Simulation summary

At the PBEsol+D3(BJ) level, Sn3GeS8 in P1 (remark: doubtful: it relaxed to a cell whose proportions differ from the given one's by over 8%) shows an energy of mixing from SnS2 and GeS2 in the Pna21 structure of -1.145 meV/atom.